Calculated properties

Formula & Space group & Method & Remark & Result \\
\hline
Cu2InAlTe4 & I-4 & r2SCAN+rVV10 & - & total spin moment per formula unit 0.00 μB \\
GaCo2Mn5C & I4mm & r2SCAN meta-GGA & - & net magnetic moment 6.05 μB per formula unit \\
UON & F-43m & r2SCAN meta-GGA & - & total magnetic moment 1.00 μB per formula unit \\
MgK2SiO4 & C2221 & r2SCAN meta-GGA & - & net magnetic moment 0.00 μB/formula unit \\
RbYS2O8 & P-3m1 & r2SCAN meta-GGA & - & net moment 0.00 μB/formula unit \\
NiFe2B2 & Immm & r2SCAN meta-GGA & another spin order may be lower & net magnetic moment 4.43 μB per formula unit \\
Zr3AsS4 & R-3m & r2SCAN meta-GGA & - & magnetic moment 0.00 μB/formula unit \\
VCaO2 & R-3m & r2SCAN+U & - & net magnetic moment 0.00 μB per formula unit \\
AlCuSi2As4 & I-4 & r2SCAN meta-GGA & - & total magnetic moment 0.00 μB/formula unit \\
ε-Cu3Sb & Pmmn & r2SCAN meta-GGA & - & magnetic moment 0.00 μB per formula unit \\
NiAu6V & P4/mmm & vdW-DF2 & - & magnetic moment per formula unit 0.00 μB \\
Co3Ir3MoTa & Pm & GGA-PBE & another spin order may be lower & total magnetic moment 0.8 μB/formula unit \\
FeCs6Ge2O8 & P-1 & PBE+U & another spin order may be lower & total magnetic moment 3.99 μB/formula unit \\
BiLaSr & I4/mmm & r2SCAN+rVV10 & the magnetic order is undecided & total magnetic moment 0.65 μB/formula unit \\
RhIr2Fe & Pmm2 & GGA-PBEsol & not the ground state & net magnetic moment 2.25 μB/formula unit \\
PrCoSi & P4/nmm & r2SCAN meta-GGA & 4f moments left out & net moment per formula unit 0.00 μB \\
YNi6B4 & P-6m2 & r2SCAN meta-GGA & - & net magnetic moment 0.00 μB/formula unit \\
Hf2Lu2O7 & Ama2 & HSE06 hybrid DFT & - & magnetic moment per formula unit 0.00 μB \\
ZrCl3 & R-3c & r2SCAN+rVV10 & - & magnetic moment 1.0 μB/formula unit \\
TiMoB & Cmcm & r2SCAN meta-GGA & - & total spin moment per formula unit 0.00 μB \\
Rh2NiFe5 & I4/mmm & r2SCAN meta-GGA & - & total spin moment 17.95 μB/formula unit \\
Np2SrN4 & Cmcm & r2SCAN meta-GGA & - & net magnetic moment 0.00 μB per formula unit \\
Pd3Pt4Cu2 & C2/m & r2SCAN meta-GGA & - & total magnetic moment 0.54 μB per formula unit \\
Fe5Ge & P4/mmm & MS1 & - & magnetic moment per formula unit 12.17 μB \\
BiTb3O6 & R3 & r2SCAN meta-GGA & 4f moments left out & M_tot per f.u. 0.00 Bohr magnetons \\
Ni3Zn2SbO8 & R-3m & r2SCAN+U & - & magnetic moment 0.00 μB per formula unit \\
FeCuYBaO5 & P4mm & r2SCAN+U & - & total spin moment 0.00 μB/formula unit \\
MnFe(PO4)2 & Pmc21 & r2SCAN+U & - & magnetic moment 0.00 μB/formula unit \\
GaZrMn2 & Fm-3m & r2SCAN meta-GGA & - & magnetic moment 5.78 μB per formula unit \\
Ta4InBi3O16 & P1 & r2SCAN+rVV10 & - & total magnetic moment 0.00 μB/formula unit \\
GeSeS & P-4 & r2SCAN+rVV10 & - & magnetic moment 0.00 μB per formula unit \\
Pt3Co & P4/nmm & DFT-LDA & another spin order may be lower & net magnetic moment 2.01 μB per formula unit \\